Task: estimate the DFT-r2SCAN result for intermetallic Ba3Pd6Al2 (Im-3m, no. 229).
Answer: magnitude of e²qQ/h at the Pd site 195 MHz, highest Pd NQR frequency 57.7 MHz, electric field gradient Vzz at Al 4.01 ×10²¹ V/m², Al-site field-gradient asymmetry parameter 0.00, magnitude of e²qQ/h at the Al site 14.2 MHz and highest Al NQR frequency 4.26 MHz

Task: estimate the DFT-r2SCAN result for RbBiIF3 (C2/m).
Answer: magnitude of e²qQ/h at the Bi site 350 MHz, highest Bi NQR frequency 54.1 MHz, electric field gradient Vzz at I -5.34 ×10²¹ V/m², I-site field-gradient asymmetry parameter 0.59, magnitude of e²qQ/h at the I site 88.9 MHz and highest I NQR frequency 25.2 MHz

Task: estimate the DFT-r2SCAN result for intermetallic Sr2PdCuGa4 (Amm2, no. 38).
Answer: magnitude of e²qQ/h at the Cu site 11.7 MHz and highest Cu NQR frequency 6.55 MHz

Q: What does DFT-r2SCAN give for NbRuPd2 (Pmma)?
A: The magnitude of e²qQ/h at the Ru site is 53.2 MHz and the highest Ru NQR frequency is 15.0 MHz.

Q: What does DFT-r2SCAN give for La2MgAl7 (P-4m2)?
A: The magnitude of e²qQ/h at the Mg site is 5.39 MHz and the highest Mg NQR frequency is 1.62 MHz.

Q: What does DFT-r2SCAN give for intermetallic TaMoPt6 (Pmm2, no. 25)?
A: The magnitude of e²qQ/h at the Mo site is 1.24 MHz and the highest Mo NQR frequency is 0.342 MHz.

Task: estimate the DFT-r2SCAN result for lithium palladium silver hydride (LiPd2AgH2) (Cmmm, no. 65).
Answer: magnitude of e²qQ/h at the H site 0.0095 MHz and highest H NQR frequency 0.0071 MHz

Task: estimate the r²SCAN+rVV10 result for intermetallic Sr2Rh3PdBi4 (P-4m2, no. 115).
Answer: magnitude of e²qQ/h at the Pd site 59.1 MHz and highest Pd NQR frequency 17.7 MHz